- AgCrSnSe2S2 (Imm2): r2SCAN meta-GGA slope of Eg versus pressure 13.4 meV/GPa, calculated band gap volume deformation potential -0.94 eV, calculated dE_g^dir/d ln V -0.94 eV, volume scaling exponent of the magnetic moment 0.50, bulk modulus (K) 70.0 GPa
- cubic NiHfGe (F-43m): r2SCAN meta-GGA slope of Eg versus pressure 6.9 meV/GPa, calculated band gap volume deformation potential -1.08 eV, calculated dE_g^dir/d ln V 0.27 eV, bulk modulus (K) 157 GPa